DFT results

* Ga4Al4NP7 (Cm): PBE volume of the conventional unit cell 624.8 Å³, number of formula units Z 2
* O8 Si3 Sn1 (Cmmm): TM volume of the conventional unit cell 213.5 Å³, number of formula units Z 2, volume per atom 8.896 Å³